Computed values

Calculations on sodium bismuth tungstate (I-4) with r2SCAN yield a magnetic moment per formula unit of 0.00 μB.
With PBEsol, we obtain for CaMn₂Bi₂ (P2₁/m) (remark: not the ground state) a total magnetic moment per formula unit of 6.74 μB.
With r2SCAN, we obtain for MgZr₃Nb₅ (I4mm) a magnetic moment of 0.00 μB per formula unit.
Calculations on TiMnPtIn (F-43m) with r2SCAN+SOC (remark: doubtful; another spin order may be lower) yield a net magnetic moment per formula unit of 2.93 μB.
With PBEsol, we obtain for HoRhIn (P-62m) (remark: 4f moments left out) a magnetic moment per formula unit of 0.00 μB.
Calculations on Ca₃Y₂Mn₄O₁₁ (P1) with r2SCAN+U yield a net moment per formula unit of 0.00 μB.
With r2SCAN+rVV10, we obtain for BTe (P-3m1) a total magnetic moment of 0.00 μB/formula unit.
With r2SCAN, we obtain for Ba₄Cu₂O₇ (P2₁/c) a total magnetic moment per formula unit of 0.00 μB.
With PBE+U, we obtain for Fe4GeO8 (P-1) a net magnetic moment per formula unit of 0.00 μB.
Calculations on Co2Al2GaSi (Imma) with LDA yield a total spin moment of 0.00 μB per formula unit.
With r2SCAN+rVV10, we obtain for RbLi2PuCl6 (R-3) a net moment per formula unit of 5.0 μB.
With HSE06, we obtain for ZrTi₃O₈ (C222) a total magnetic moment of 0.00 μB/formula unit.
Calculations on SrCaGa4O8 (P21) with r2SCAN yield a magnetic moment of 0.00 μB/formula unit.
With HSE06, we obtain for CeSH (P6₃/mmc) a magnetic moment of 1.00 μB/formula unit.
Calculations on InAsTe₃ (P2₁/m) with r2SCAN+rVV10 yield a total magnetic moment of 0.00 μB per formula unit.
With r2SCAN, we obtain for Mn₂HfZr₂S₈ (C2/m) (remark: another spin order may be lower) a total magnetic moment of 10.00 μB per formula unit.
Calculations on Td-tungsten ditelluride with PBE+D3 yield a magnetic moment of 0.00 μB/formula unit.
Calculations on Co₂Cd₂N (Cmmm) with PBE (remark: not the ground state) yield a total magnetic moment per formula unit of 0.00 μB.
Calculations on HgFeAl4Se8 (F-43m) with HSE06 (remark: another spin order may be lower) yield a magnetic moment of 4.00 μB/formula unit.
With r2SCAN, we obtain for NaMg₂Pd₂Pt (P-3m1) a total spin moment of 0.00 μB per formula unit.
Calculations on Ag2HgGeTe3S (P1) with r2SCANh yield a total spin moment of 0.00 μB per formula unit.
With AM05, we obtain for MnFeZnAl₃ (I4/mmm) (remark: another spin order may be lower) a net magnetic moment of 1.54 μB/formula unit.
Calculations on Mn₂Zn (P6/mmm) with PBE yield a total magnetic moment of 0.00 μB per formula unit.
Calculations on VCo3Pd2 (C2/m) with PBEsol (remark: doubtful) yield a magnetic moment per formula unit of 2.97 μB.